DFT results

r²SCAN predicts that Mo$_3$S$_3$I [R$\bar{3}$, No. 148] has an electrons per atom (filled shells, Mo 4d) of 5.2, a band centre from the Fermi level (filled shells, Mo 4d) of -2.66 eV, an electrons per atom (filled shells, S 3p) of 4.5, a band centre from the Fermi level (filled shells, S 3p) of -3.83 eV, an electrons per atom (filled shells, I 5p) of 5.0 and a band centre from the Fermi level (filled shells, I 5p) of -3.54 eV. r²SCAN with spin–orbit coupling predicts that electrons in SbTe [P-3m1] (remark: The undoped crystal's own electrons and holes change the coefficient by 10 μV/K or more up to 10¹⁹ per cm³ at 300 K, up to 10²⁰ at 600 K and up to 10²⁰ at 900 K, and the second set's often at heavier doping and lower temperature too. Those values, of which some even have their sign reversed, hang on the overlap, and on giving electrons and holes the same relaxation time. r2SCAN can close a real gap. HSE06 gives these bands no gap) has a Seebeck coefficient at 900 K (doping 1e+21 per cm³) of -97 μV/K.